Simulation summary

- orthorhombic TaW₃ (space group Immm): r²SCAN+rVV10 work of adhesion to MgO(001) by r2SCAN+rVV10 1.06 J/m², energy of the interface with MgO(001) by r2SCAN+rVV10 3.94 J/m²